DFT results

Task: estimate the DFT (r2SCAN) result for GaRuMoLi (space group F-43m).
Answer: highest phonon frequency 454 cm-1, mean phonon frequency 249 cm-1, Debye temperature of the mean phonon frequency 477 K, widest phonon gap 162 cm-1, zero point energy 46.2 meV/atom and isochoric specific heat at 298 K 0.318 J/(g K)

Q: What does DFT (r2SCAN) give for CdZn4S5 (space group P3m1)?
A: The highest phonon frequency is 348 cm-1, the mean phonon frequency is 203 cm-1, the Debye temperature of the mean phonon frequency is 389 K, the widest phonon gap is 61 cm-1, the zero point energy is 37.7 meV/atom and the isochoric specific heat at 298 K is 0.425 J/(g K).

Q: What does DFT (r2SCAN) give for Al2S3 (space group I4_1/amd)?
A: The highest phonon frequency is 508 cm-1, the highest longitudinal phonon frequency at gamma is 508 cm-1, the mean phonon frequency is 279 cm-1, the Debye temperature of the mean phonon frequency is 535 K, the widest phonon gap is 0 cm-1 and the zero point energy is 51.9 meV/atom.

Task: estimate the DFT (r2SCAN) result for Al2CaS4 (space group Fddd).
Answer: highest phonon frequency 533 cm-1, highest longitudinal phonon frequency at gamma 530 cm-1, mean phonon frequency 258 cm-1, Debye temperature of the mean phonon frequency 495 K, widest phonon gap 34 cm-1 and zero point energy 48.0 meV/atom

Task: estimate the DFT (r2SCAN) result for NaTeF5 (space group Pnma).
Answer: highest phonon frequency 627 cm-1 and highest longitudinal phonon frequency at gamma 627 cm-1

Q: What does r²SCAN+rVV10 give for Ga2MgS4 (space group R-3m)?
A: The highest phonon frequency is 474 cm-1, the highest longitudinal phonon frequency at gamma is 474 cm-1, the mean phonon frequency is 236 cm-1, the Debye temperature of the mean phonon frequency is 453 K, the widest phonon gap is 27 cm-1 and the zero point energy is 43.9 meV/atom.

Q: What does DFT (r2SCAN) give for In2Ca3Si3O12 garnet?
A: The highest phonon frequency is 986 cm-1, the mean phonon frequency is 429 cm-1, the Debye temperature of the mean phonon frequency is 822 K, the widest phonon gap is 200 cm-1, the zero point energy is 79.7 meV/atom and the isochoric specific heat at 298 K is 0.559 J/(g K).

Task: estimate the r²SCAN+rVV10 result for B1 LaAs (remark: may be too low, without LO-TO splitting).
Answer: highest phonon frequency 203 cm-1